DFT (r2SCAN) predicts that Ga₂CdO₂ [C2/m] has a cell volume of 627.6 Å³ and a number of formula units Z of 8.
r2SCAN+rVV10 predicts that GaAlCl6 [P-31m] has a unit-cell volume of 361.4 Å³ and a number of formula units Z of 2.
DFT-PBEsol gives IrMoO₄ [P2₁/c] a volume of the conventional unit cell of 131.2 Å³, a number of formula units Z of 2 and a volume per atom of 10.93 Å³.
DFT-PBEsol gives Lu4Ti3O12 [R-3] a unit cell volume (hexagonal axes, Z = 3) of 625.0 Å³.